Simulation summary

We ran MACE-MPA-0 (machine-learned potential) on Pd7Ag (Fm-3m) and found that its lowest zone-center optical phonon frequency (negative if imaginary) is 89.45 1/cm.
We ran the RPA on formation and cohesion (on r2SCAN's orbitals) on Sc5AlSe4 (I4/m) and found that its ΔE_f^RPA is -1.45 eV atom⁻¹ and its cohesive energy in the random-phase approximation is 4.69 eV atom⁻¹.
When ScAlTeO6 (0001) (P-31c) (terminated by half a layer of Sc, with 3 O beneath, from the bulk band edges) is calculated with DFT-HSE06, the surface electron affinity is 4.51 eV.
We ran DFT-r2SCAN on Nb6Ni7 (R-3m) and found that its ω_p is 2.06 eV, its RMS Fermi velocity is 1.71 ×10⁵ m/s, its electrical resistivity times electron MFP is 21.8 ×10⁻¹⁶ Ω m², its smallest intraband plasma frequency is 1.94 eV, its largest principal plasma frequency is 2.12 eV and its product of resistivity and electron mean free path along the most favourable axis is 21.0 ×10⁻¹⁶ Ω m².